DFT results

- monoclinic Bi₂Ni₂S₅ (C2/m, monoclinic): r2SCAN+rVV10 unit cell volume 373.0 Å³, number of formula units Z 2